First-principles data

[SOGGA] BaSrCu3O5 in Amm2: density of states within about 0.4 eV of the Fermi level = 0.286 states/eV per atom
[DFT-r2SCAN] WPd12In3 in P4/mmm: elastic constant (C11) = 240 GPa, elastic constant (C12) = 142 GPa, elastic constant (C13) = 144 GPa, elastic constant (C33) = 224 GPa, elastic constant (C44) = 81.7 GPa, elastic constant (C66) = 92.3 GPa